[r2SCAN+rVV10] C24H20BRb (I-42m): incompressibility = 10 GPa
[r2SCAN meta-GGA] MgZrGa2 (#123): incompressibility = 93 GPa
[r2SCAN meta-GGA] CeHf3Zr4O16 (#119): incompressibility = 191 GPa
[r2SCAN meta-GGA] Mg2B2O5 (#14): incompressibility = 128 GPa
[r2SCAN meta-GGA] Ir4Ge3Si (#6): incompressibility = 192 GPa
[r2SCAN+rVV10] AgBiTe2 (#166): incompressibility = 56 GPa
[r2SCAN meta-GGA] MgZn3O4 (#31): incompressibility = 143 GPa
[DFT (PBEsol)] Cd3MgSeTe3 (#25): incompressibility = 42 GPa
[MACE-MPA-0 (machine-learned potential)] TiFeRhGe (#216): incompressibility = 215 GPa
[r2SCAN meta-GGA] Mg3Ru2PdSn3 (#189): incompressibility = 113 GPa
[r2SCAN+rVV10] Bi6SnSe10 (R-3m): incompressibility = 35 GPa
[r2SCANh] Ba (Im-3m): incompressibility = 8 GPa; vs measured: bulk modulus = 10.3 GPa (300 K)
[r2SCAN meta-GGA] La3Ga8Al3 (#71): incompressibility = 74 GPa
[r2SCAN meta-GGA] Hf3Au2Al (#227): incompressibility = 143 GPa
[DFT (PBEsol)] MgIn2Se2S2 (P1): incompressibility = 29 GPa
[r2SCAN+rVV10] Pt4Ge3As2Te3 (#146): incompressibility = 133 GPa
[r2SCAN+rVV10] IrAsS4 (#12): incompressibility = 49 GPa
[r2SCAN meta-GGA] La3Cu3Au (Imm2): incompressibility = 56 GPa
[r2SCAN meta-GGA] FeSiN2 (#33): incompressibility = 205 GPa
[r2SCAN+rVV10] BaMo3Te3 (#176): incompressibility = 56 GPa
[r2SCAN meta-GGA] BiZrO4 (#65): incompressibility = 166 GPa
[r2SCAN+rVV10] Ba8Pt3S (#166): incompressibility = 16 GPa
[r2SCAN+rVV10] C2S2Cl4 (#14): incompressibility = 12 GPa
[r2SCAN meta-GGA] Ca5N2S2 (#12): incompressibility = 65 GPa
[r2SCAN meta-GGA] Sr8Rh5 (#221): incompressibility = 38 GPa
[r2SCAN+rVV10] PtSnS3 (R-3): incompressibility = 39 GPa
[r2SCAN+D4] BiGeTe3 (#162): incompressibility = 22 GPa
[r2SCAN+U] Ba6Lu2Ti4O17 (#194): incompressibility = 116 GPa
[r2SCAN meta-GGA] Ca2ZrO4 (#61): incompressibility = 131 GPa
[DFT (PBEsol)] TiNi5 (C2/m): incompressibility = 220 GPa
[r2SCAN meta-GGA] Ba3Si5 (Cmcm): incompressibility = 41 GPa
[r2SCAN meta-GGA] Rb3PdH5 (#127): incompressibility = 16 GPa